DFT results

With r²SCAN+rVV10, we obtain for Sn3AuSe2 (I4/mmm, No. 139) a unit cell volume of 296.4 Å³ and a number of atoms in the cell of 12.
With PET-MAD-S 1.6 (machine-learned potential), we obtain for delta-NbN a conventional cell volume (Z = 4) of 86.33 Å³.
With MACE-MPA-0 (machine-learned potential), we obtain for VSc2N3 (P-3m1, No. 164) a unit cell volume (6 atoms) of 62.23 Å³.
With PBEsol, we obtain for GaIn2As3 (I-4m2, No. 119) a volume of the unit cell of 316.1 Å³, a number of formula units Z of 2 and a volume per atom of 26.34 Å³.
With MACE-MPA-0 (machine-learned potential), we obtain for NiPdGe (P-62m, No. 189) a volume of the conventional unit cell (Z = 3) of 123.6 Å³ and a volume per atom of 13.73 Å³.
Calculations on CsAs4O6I (P6/mmm, No. 191) with vdW-DF3-opt2 yield a unit cell volume (Z = 1) of 238.2 Å³.
Calculations on CuNaF2 (P63/mmc, No. 194) with PBEsol yield a cell volume (8 atoms) of 91.98 Å³.
With r2SCAN, we obtain for Zn3Zr2Sc (P4/mmm, No. 123) a unit cell volume (6 atoms) of 110.1 Å³.
Calculations on SnMgGe2O4 (I4mm, No. 107) with rVV10 yield a volume of the conventional unit cell of 262.3 Å³ and a number of formula units Z of 2.
With MACE-MPA-0 (machine-learned potential), we obtain for AlNO4 (P3121) a unit cell volume of 184.9 Å³ and a number of atoms in the cell of 18.
With r2SCAN, we obtain for LiVN2 (R-3m) a conventional cell volume (hexagonal axes, Z = 3) of 104.6 Å³.
Calculations on Ti3Mo13 (Amm2) with EAM (force field) yield a unit cell volume of 508.2 Å³, a number of atoms in the cell of 32 and a volume per atom of 15.88 Å³.
Calculations on Be2Ce3Si4 (C2/m, No. 12) with r2SCAN yield a conventional cell volume (Z = 2) of 350.8 Å³ and a volume per atom of 19.49 Å³.
Calculations on YSc2N3 (P-3m1, No. 164) with SevenNet-l3i5 (machine-learned potential) yield a unit cell volume of 75.70 Å³ and a number of atoms in the cell of 6.
Calculations on NaBHfO4 (I-4, No. 82) with r2SCAN yield a unit-cell volume (Z = 2) of 190.5 Å³.
Calculations on periclase (MgO) with HSE06 yield a unit cell volume (Z = 4) of 74.04 Å³ and a volume per atom of 9.255 Å³.
Calculations on FrAmPo2 (R-3m) with r²SCAN+rVV10 yield a unit cell volume (hexagonal axes, Z = 3) of 535.0 Å³.
Calculations on TiHf2La4O12 (R-3, No. 148) with r2SCAN yield a cell volume (hexagonal axes) of 747.3 Å³ and a number of atoms in the cell of 57.
Calculations on AlRe2WSi (I4mm, No. 107) with r2SCAN yield a unit cell volume of 141.6 Å³ and a number of formula units Z of 2.
With LDA, we obtain for CuZnCaGe2 (I-4m2, No. 119) a unit-cell volume of 171.3 Å³ and a number of formula units Z of 2.
Calculations on Zn2LiNa3Si2S8 (P-4, No. 81) with r2SCAN yield a unit cell volume of 348.8 Å³ and a number of atoms in the cell of 16.
With LDA, we obtain for ScBN2 (R32, No. 155) a conventional cell volume (hexagonal axes, Z = 9) of 392.1 Å³.
With r²SCAN+rVV10, we obtain for Zr3N3SCl (R-3m, No. 166) a conventional cell volume (hexagonal axes) of 745.9 Å³ and a number of formula units Z of 6.
With PET-OMAD-S (machine-learned potential), we obtain for D022 Al3Ta a unit cell volume of 124.6 Å³ and a number of formula units Z of 2.
Calculations on Sn2GaPd5 (I4/mcm, No. 140) with r2SCAN yield a unit cell volume (Z = 4) of 530.2 Å³ and a volume per atom of 16.57 Å³.
Calculations on Ba3Sr5 (Cmmm) with r2SCAN yield a cell volume of 970.2 Å³ and a number of formula units Z of 2.
Calculations on Al3Sb2Bi (I-4m2) with PBE yield a unit cell volume of 374.5 Å³ and a number of atoms in the cell of 12.
Calculations on 3R-AlCuO2 with HSE06 yield a cell volume (hexagonal axes, 12 atoms) of 119.4 Å³ and a volume per atom of 9.952 Å³.
With vdW-DF-cx, we obtain for TaWS4 (P-6m2) a cell volume V of 109.2 Å³, a number of formula units Z of 1 and a volume per atom of 18.19 Å³.
Calculations on BiNaCs2Cl6 (P-3m1, No. 164) with r²SCAN+rVV10 yield a unit-cell volume (Z = 1) of 311.5 Å³ and a volume per atom of 31.15 Å³.
Calculations on Hg5S3Te2 (R3m) with PBE yield a unit-cell volume (hexagonal axes) of 921.6 Å³, a number of formula units Z of 3 and a volume per atom of 30.72 Å³.
With PET-OMat-S (machine-learned potential), we obtain for Rh2LuCa (P4/mmm, No. 123) a cell volume V of 78.12 Å³ and a number of atoms in the cell of 4.